Calculated properties

crystal  space group  functional  result
hexagonal Re4CN  P-6m2  PBEsol  volume of the conventional unit cell (6 atoms) 68.04 Å³; volume per atom 11.34 Å³
rhombohedral Ag4In  R-3m  PBEsol  volume of the conventional unit cell (hexagonal axes, 15 atoms) 268.5 Å³
tetragonal TaNbRu6  P4/mmm  PBEsol  volume of the conventional unit cell (8 atoms) 114.4 Å³
In2S3  I41md  r2SCAN+rVV10  volume of the conventional unit cell 596.4 Å³; number of formula units Z 4; volume per atom 29.82 Å³
Co4CO  Fdd2  PBEsol  volume of the conventional unit cell (Z = 8) 466.2 Å³; volume per atom 9.712 Å³
tetragonal Ba2Zr2N3F3  P-4m2  PBE  volume of the conventional unit cell 161.7 Å³; number of atoms in the cell 10
HfZr4CN4  R3m  PET-MAD-S 1.6 (machine-learned potential)  volume of the conventional unit cell (hexagonal axes) 368.0 Å³; number of atoms in the cell 30
hexagonal GeC  P63/mmc  PBEsol  volume of the conventional unit cell (Z = 2) 41.83 Å³